Simulation summary

NpO8P2Sr (space group #64) was studied in r²SCAN+U, where its O 2p orbital occupancy per atom equals 5.0 and its occupied O 2p band center relative to the valence band maximum equals -3.04 eV.